DFT results

Crystal; Symmetry; Method; Rms displacement along one axis at 0 K (Sr) [Å]; Rms displacement along one axis at 0 K (Ta) [Å]; Rms displacement along one axis at 0 K (O) [Å]
Sr3Ta2O8; C2/c; r2SCAN meta-GGA; 0.039; 0.028; 0.056